{"compound": "CrZr₅Sb₂", "space_group": "I4/mcm", "method": "DFT-PBEsol", "cell volume [Å³]": 662.4, "number of formula units Z": 4, "volume per atom [Å³]": 20.70}
{"compound": "PbSi₃O₈", "space_group": "Cmmm", "method": "MACE-MPA-0 (machine-learned potential)", "volume of the unit cell [Å³]": 229.0, "number of atoms in the cell": 24}
{"compound": "PbSi₃CGe₃", "space_group": "Pmm2", "method": "LAK", "unit cell volume [Å³]": 170.1, "number of formula units Z": 1, "volume per atom [Å³]": 21.27}
{"compound": "Al₃InNAs₃", "space_group": "Cm", "method": "DFT-PBEsol", "cell volume (Z = 2) [Å³]": 321.5}
{"compound": "Ti2TaRu3", "space_group": "Cmmm", "method": "DFT (r2SCAN)", "unit cell volume (Z = 2) [Å³]": 178.9}
{"compound": "SbScO₃", "space_group": "R3m", "method": "r2SCAN+rVV10", "unit cell volume (hexagonal axes) [Å³]": 219.7, "number of formula units Z": 3}
{"compound": "WVN₂", "space_group": "P3m1", "method": "DFT-PBEsol", "unit-cell volume (Z = 1) [Å³]": 44.36}
{"compound": "ZnNa₂Ge₂S₆", "space_group": "Cc", "method": "DFT-PBE", "remark": "it relaxed far from the starting structure", "cell volume V (Z = 4) [Å³]": 1080, "volume per atom [Å³]": 24.54}
{"compound": "Li₂SrO₂", "space_group": "I4₁/amd", "method": "DFT-PBEsol", "volume of the conventional unit cell (20 atoms) [Å³]": 267.4, "volume per atom [Å³]": 13.37}
{"compound": "TaCsF₆", "space_group": "R3̄", "method": "r2SCAN+rVV10", "cell volume V (hexagonal axes, Z = 3) [Å³]": 411.6}
{"compound": "Ti₂Sr₅N₆", "space_group": "P1̄", "method": "DFT (r2SCAN)", "unit cell volume (26 atoms) [Å³]": 456.0}
{"compound": "Gd₂O₂Se", "space_group": "P3̄m1", "method": "SevenNet-l3i5 (machine-learned potential)", "unit cell volume (Z = 1) [Å³]": 91.51, "volume per atom [Å³]": 18.30}